{"formula": "R-3c Ga2O3 (10-11) deposited on Fm-3m SrS (100)", "xc": "r²SCAN+rVV10", "work of separation [J m⁻²]": 1.32, "minimum distance across the interface d_min [angstrom]": 2.32, "dipole potential step across the interface [eV]": 2.14}
{"formula": "R-3m Bi (01-12) deposited on Fm-3m MgO (100)", "xc": "r²SCAN+rVV10", "remark": "this method failed a lab check: work of separation", "work of separation [J m⁻²]": 0.41}
{"formula": "Fm-3m GdSb (100) deposited on Fm-3m PbTe (100)", "xc": "r²SCAN+rVV10", "remark": "this method failed a lab check: work of separation", "work of separation [J m⁻²]": 1.10}
{"formula": "P42/mnm RuO2(110) on P-3m1 PtSe2(0001)", "xc": "r²SCAN+rVV10", "work of separation [J m⁻²]": 0.613, "minimum distance across the interface d_min [angstrom]": 1.79, "contact potential [eV]": 0.612}